MgHg2Cd2Te5 [I-4m2] by r²SCAN -> total spin moment 0.00 μB per formula unit
TaTiCo6 [I4mm] by rSCAN (remark: another spin order may be lower) -> total spin moment 5.79 μB per formula unit
Co8NiIr [P3m1] by mTASK (remark: another spin order may be lower) -> total spin moment 15.83 μB per formula unit
MnSb2F12 [P-1] by HSE06 (remark: other calculations of this phase find no net moment) -> total spin moment 5.00 μB per formula unit
CsKMn3S4 [C2/m] by r²SCAN -> total spin moment 0.00 μB per formula unit
Co4Pt3Ni3 [P3m1] by r²SCAN+rVV10 (remark: another spin order may be lower) -> total spin moment 11.21 μB per formula unit
RbAuSe3 [C2/c] by r²SCAN+rVV10 -> total spin moment 0.00 μB per formula unit
Li3Ag3Sn [R3m] by r²SCAN+rVV10 -> total spin moment 0.00 μB per formula unit
trigonal BiF3 by r²SCAN0 -> total spin moment 0.00 μB per formula unit
BiHg4GaS4 [F-43m] by r²SCAN+rVV10 -> total spin moment 0.00 μB per formula unit
Co2CrS4 [I-42m] by HSE06 (remark: doubtful; another spin order may be lower) -> total spin moment 4.00 μB per formula unit
PbVO4 [Pnnm] by r²SCAN+U -> total spin moment 0.00 μB per formula unit